Simulation summary

DFT-PBEsol run on Ta3V2Mo3(010) slab (space group Immm), film thickness 4.5 Å finished: WF = 4.61 eV